{"compound": "GaTeSiAs", "system": "sheet, two layers, parallel, Te over Si", "method": "rev-vdW-DF2", "remark": "doubtful", "ionization potential [eV]": 5.41}
{"compound": "F-43m CuBr(110) on F-43m SiGe(110), fit 2", "method": "r²SCAN+rVV10 with dielectric-dependent hybrid r²SCAN band edges", "remark": "this method missed its lab check", "valence offset (film less substrate) [eV]": -0.79, "conduction offset (film less substrate) [eV]": 0.87}
{"compound": "Pd8CuBi2", "space_group": "C2/m", "method": "r²SCAN", "colour CIELAB (L*)": 81, "colour CIELAB (a*)": 1, "colour CIELAB (b*)": 5, "colour CIELAB (C*)": 6}
{"compound": "CsHgF6", "space_group": "C2/m", "method": "r²SCAN", "hole mass (at 9° from the normal to the ab plane) [m_e]": 6.7, "hole mass (along b) [m_e]": 16}
{"compound": "Ta3NbO5", "space_group": "Cm", "method": "OFR2", "density of states within about 0.2 eV of the Fermi level [states/eV per atom]": 0.319}
{"compound": "Na2LaYS4", "space_group": "P2/m", "method": "r²SCAN shifted to the HSE06 gap", "refractive index at long wavelengths": 2.21, "electronic permittivity": 4.87, "refractive index at 589 nm": 2.32, "birefringence at long wavelengths": 0.116, "birefringence at 589 nm": 0.142, "Abbe number": 15}
{"compound": "MnCrO4", "space_group": "Cmcm", "system": "evaluated at temperature T = 600 K", "method": "r²SCAN+U", "cubic forces at classical thermal displacements percent of harmonic": 20, "four phonon percent of heat carrying phonons scattering": 14, "tunnelling percent of conductivity": 13}
{"compound": "Ti2PdCu2", "space_group": "P4/nmm", "method": "r²SCAN", "plasma frequency [eV]": 3.16, "rms Fermi velocity [×10⁵ m/s]": 3.71, "resistivity times mean free path [×10⁻¹⁶ Ω m²]": 18.6, "lowest plasma frequency [eV]": 1.13, "highest plasma frequency [eV]": 3.79, "resistivity times mean free path along best axis [×10⁻¹⁶ Ω m²]": 13.0}